{"compound": "TaWCo6", "space_group": "P-6m2, hexagonal", "method": "r2SCAN", "conventional cell volume (8 atoms) [Å³]": 91.51}
{"compound": "C10H4N2S2", "space_group": "P-1, triclinic", "method": "rVV10", "cell volume [Å³]": 221.3, "number of atoms in the cell": 18}
{"compound": "LiCdSb", "space_group": "P63mc, hexagonal", "method": "r2SCAN+rVV10", "unit cell volume (Z = 2) [Å³]": 144.2}
{"compound": "YInN2", "space_group": "P4/mmm, tetragonal", "method": "PBEsol", "volume of the unit cell (Z = 1) [Å³]": 53.97}
{"compound": "Mg3Ag2P2Te", "space_group": "P4/mmm, tetragonal", "method": "SevenNet-l3i5 (machine-learned potential)", "unit cell volume (8 atoms) [Å³]": 159.9}
{"compound": "Sc2InAlN4", "space_group": "Cmmm, orthorhombic", "method": "r2SCAN", "unit-cell volume [Å³]": 175.1, "number of formula units Z": 2, "volume per atom [Å³]": 10.94}
{"compound": "InNbO4", "space_group": "P2/c, monoclinic", "method": "MACE-MPA-0 (machine-learned potential)", "conventional cell volume [Å³]": 151.7, "number of atoms in the cell": 12}
{"compound": "NaNi12B6", "space_group": "R-3m, rhombohedral", "method": "PBE", "unit cell volume (hexagonal axes) [Å³]": 579.7, "number of formula units Z": 3, "volume per atom [Å³]": 10.17}